r²SCAN gives PdTcF6 (space group R-3) an electron DOS effective mass of 11 m_e, an effective density of states in the conduction band at 300 K of 9.6e+20 per cm³, a separation between the lowest conduction band and the next one of the same spin of 0.00 eV, an energy separation to the opposite-spin conduction band minimum of 0.83 eV, an effective mass (holes) of 9.1 m_e and a mdh* of 6.6 m_e.

r²SCAN gives CsRb3Zn2H8 (space group P-3m1) an electron DOS effective mass of 0.74 m_e, an effective density of states in the conduction band at 300 K of 1.6e+19 per cm³, an energy separation to the next conduction band of 1.31 eV, an effective mass (holes) of 3.6 m_e, a mdh* of 3.6 m_e and a VB effective density of states at 300 K of 1.7e+20 per cm³.

r2SCAN+rVV10 gives Rb3HoSb2Te6 (space group C2/m) an electron DOS effective mass of 0.77 m_e, an effective density of states in the conduction band at 300 K of 1.7e+19 per cm³, an energy separation to the next conduction band of 0.36 eV, an effective mass (holes) of 0.64 m_e, a mdh* of 3.9 m_e and a VB effective density of states at 300 K of 1.9e+20 per cm³.

r2SCAN+U predicts that Mo4O11 (space group Cc) has an electron DOS effective mass of 2.2 m_e, an effective density of states in the conduction band at 300 K of 8.4e+19 per cm³, a separation between the lowest conduction band and the next one of the same spin of 0.00 eV, an energy separation to the opposite-spin conduction band minimum of 0.04 eV, an effective mass (holes) of 1.6 m_e and a mdh* of 3.8 m_e.

r2SCAN+rVV10 predicts that KLi2NpI6 (space group R3) has an electron DOS effective mass of 21 m_e, an effective density of states in the conduction band at 300 K of 2.3e+21 per cm³, a separation between the lowest conduction band and the next one of the same spin of 0.05 eV, an energy separation to the opposite-spin conduction band minimum of 0.81 eV, an effective mass (holes) of 17 m_e and a mdh* of 6.9 m_e.

r2SCAN+U predicts that Mg2Ti4O9 (space group P-3c1) has an electron DOS effective mass of 10 m_e, an effective density of states in the conduction band at 300 K of 8.2e+20 per cm³, a separation between the lowest conduction band and the next one of the same spin of 0.00 eV, an energy separation to the opposite-spin conduction band minimum of 0.29 eV, an effective mass (holes) of 5.5 m_e and a mdh* of 4.7 m_e.

r²SCAN gives La2O2(O2) (space group C2/m) an electron DOS effective mass of 2.9 m_e, an effective density of states in the conduction band at 300 K of 1.3e+20 per cm³, an energy separation to the next conduction band of 0.53 eV, an effective mass (holes) of 3.4 m_e, a mdh* of 5.8 m_e and a VB effective density of states at 300 K of 3.5e+20 per cm³.

r2SCAN+rVV10 predicts that KLuPo2 (space group R-3m) has an electron DOS effective mass of 1.4 m_e, an effective density of states in the conduction band at 300 K of 4.3e+19 per cm³, an energy separation to the next conduction band of 1.40 eV, an effective mass (holes) of 0.42 m_e, a mdh* of 0.84 m_e and a VB effective density of states at 300 K of 1.9e+19 per cm³.